{"compound": "Y6SiTe3S2", "space_group": "C2/m", "method": "r2SCAN+rVV10", "Y 4d projected DOS at the Fermi level (states/eV per Y atom)": 0.61, "Si 3p projected DOS at the Fermi level (states/eV per Si atom)": 0.10, "Te 5s projected DOS at the Fermi level (states/eV per Te atom)": 0.005, "Te 5p projected DOS at the Fermi level (states/eV per Te atom)": 0.084, "S 3p projected DOS at the Fermi level (states/eV per S atom)": 0.045}
{"compound": "tungsten cobalt phosphide (W2Co3P)", "space_group": "No. 194", "method": "r2SCAN", "W 5d projected DOS at the Fermi level (states/eV per W atom)": 0.81, "Co 3d projected DOS at the Fermi level (states/eV per Co atom)": 0.91, "P 3p projected DOS at the Fermi level (states/eV per P atom)": 0.069}
{"compound": "intermetallic Ti2Ni", "space_group": "No. 227", "method": "r2SCAN", "Ti 3d projected DOS at the Fermi level (states/eV per Ti atom)": 1.18, "Ni 3d projected DOS at the Fermi level (states/eV per Ni atom)": 0.48}
{"compound": "RuB (ruthenium monoboride)", "space_group": "No. 194", "method": "r2SCAN", "Ru 4d projected DOS at the Fermi level (states/eV per Ru atom)": 0.40, "B 2p projected DOS at the Fermi level (states/eV per B atom)": 0.044}
{"compound": "In3GaTe4", "space_group": "I-42m", "method": "r2SCAN+rVV10", "In 5s projected DOS at the Fermi level (states/eV per In atom)": 0.015, "In 5p projected DOS at the Fermi level (states/eV per In atom)": 0.030, "Ga 4s projected DOS at the Fermi level (states/eV per Ga atom)": 0.017, "Ga 4p projected DOS at the Fermi level (states/eV per Ga atom)": 0.004, "Te 5s projected DOS at the Fermi level (states/eV per Te atom)": 0.004, "Te 5p projected DOS at the Fermi level (states/eV per Te atom)": 0.019}
{"compound": "Y3RuSn2", "space_group": "Pnma", "method": "r2SCAN", "Y 4d projected DOS at the Fermi level (states/eV per Y atom)": 0.51, "Ru 4d projected DOS at the Fermi level (states/eV per Ru atom)": 0.97, "Sn 5s projected DOS at the Fermi level (states/eV per Sn atom)": 0.010, "Sn 5p projected DOS at the Fermi level (states/eV per Sn atom)": 0.51}
{"compound": "SnBi2Te", "space_group": "P4/nmm", "method": "r2SCAN+rVV10", "Sn 5s projected DOS at the Fermi level (states/eV per Sn atom)": 0.010, "Sn 5p projected DOS at the Fermi level (states/eV per Sn atom)": 0.036, "Bi 6s projected DOS at the Fermi level (states/eV per Bi atom)": 0.016, "Bi 6p projected DOS at the Fermi level (states/eV per Bi atom)": 0.22, "Te 5s projected DOS at the Fermi level (states/eV per Te atom)": 0.003, "Te 5p projected DOS at the Fermi level (states/eV per Te atom)": 0.032}
{"compound": "nickel iridium boride (Ni3Ir2B2)", "space_group": "No. 12", "method": "r2SCAN", "Ni 3d projected DOS at the Fermi level (states/eV per Ni atom)": 0.85, "Ir 5d projected DOS at the Fermi level (states/eV per Ir atom)": 1.19, "B 2p projected DOS at the Fermi level (states/eV per B atom)": 0.12}
{"compound": "intermetallic Fe3Co4", "space_group": "No. 8", "method": "r2SCAN", "Fe 3d projected DOS at the Fermi level (states/eV per Fe atom)": 0.45, "Co 3d projected DOS at the Fermi level (states/eV per Co atom)": 0.62}
{"compound": "Cs4TlPb3F12", "space_group": "Im-3m", "method": "r2SCAN", "Tl 6s projected DOS at the Fermi level (states/eV per Tl atom)": 1.49, "Tl 6p projected DOS at the Fermi level (states/eV per Tl atom)": 0.010, "Pb 6s projected DOS at the Fermi level (states/eV per Pb atom)": 0.082, "Pb 6p projected DOS at the Fermi level (states/eV per Pb atom)": 0.062, "F 2p projected DOS at the Fermi level (states/eV per F atom)": 0.10}
{"compound": "La4Sb2AsTe", "space_group": "No. 10", "method": "r2SCAN+rVV10", "Te 5s projected DOS at the Fermi level (states/eV per Te atom)": 0.002, "Te 5p projected DOS at the Fermi level (states/eV per Te atom)": 0.046}
{"compound": "intermetallic La3NiAg", "space_group": "No. 12", "method": "r2SCAN", "La 5d projected DOS at the Fermi level (states/eV per La atom)": 1.17, "La 4f projected DOS at the Fermi level (states/eV per La atom)": 0.11, "Ni 3d projected DOS at the Fermi level (states/eV per Ni atom)": 0.30, "Ag 4d projected DOS at the Fermi level (states/eV per Ag atom)": 0.070}
{"compound": "NbRhPd2", "space_group": "P4/mmm", "method": "r2SCAN", "Nb 4d projected DOS at the Fermi level (states/eV per Nb atom)": 0.67, "Rh 4d projected DOS at the Fermi level (states/eV per Rh atom)": 0.14, "Pd 4d projected DOS at the Fermi level (states/eV per Pd atom)": 0.11}
{"compound": "YCrOTe2", "space_group": "No. 12", "method": "r2SCAN", "Y 4d projected DOS at the Fermi level (states/eV per Y atom)": 0.067, "Cr 3d projected DOS at the Fermi level (states/eV per Cr atom)": 0.40, "O 2p projected DOS at the Fermi level (states/eV per O atom)": 0.017, "Te 5s projected DOS at the Fermi level (states/eV per Te atom)": 0.028, "Te 5p projected DOS at the Fermi level (states/eV per Te atom)": 0.28}
{"compound": "YNi4Pt", "space_group": "F-43m", "method": "r2SCAN", "Y 4d projected DOS at the Fermi level (states/eV per Y atom)": 0.44, "Ni 3d projected DOS at the Fermi level (states/eV per Ni atom)": 1.13, "Pt 5d projected DOS at the Fermi level (states/eV per Pt atom)": 0.59}
{"compound": "barium lanthanum antimonide (BaLa4Sb5)", "space_group": "No. 71", "method": "r2SCAN+rVV10", "Ba 5d projected DOS at the Fermi level (states/eV per Ba atom)": 0.24, "La 5d projected DOS at the Fermi level (states/eV per La atom)": 0.20, "La 4f projected DOS at the Fermi level (states/eV per La atom)": 0.11, "Sb 5s projected DOS at the Fermi level (states/eV per Sb atom)": 0.003, "Sb 5p projected DOS at the Fermi level (states/eV per Sb atom)": 0.79}